Calculated properties

Ti4CN (P21/c) by r2SCAN → calculated band gap 0.00 eV
rhombohedral Li₄Pt₃Si (No. 155) by r2SCAN → formation energy from the elements -0.75 eV per atom
orthorhombic ordered MnS₀.₅Te₀.₅ (No. 26) by PBEsol+DMFT → largest long-lived d-shell local moment in the paramagnetic state 4.349 Bohr magnetons, max. instantaneous d moment 4.403 Bohr magnetons
Ba3Zr2O7 (I4/mmm), K on Ba's site, site 4e at 0 0 0.19 by r2SCAN with HSE06 band edges → 0–0 transition energy for electron capture starting from charge state 0 3.88 eV, E_rel (e⁻ capture at q = 0) 1.11 eV, average phonon energy for electron capture in charge state 0 46 meV, lower bound to the Huang-Rhys S factor for electron capture at a centre in charge state 0 24.2, classical electron capture barrier for charge state 0 1.74 eV, luminescence band maximum for radiative capture of an electron by the defect with charge 0 2.78 eV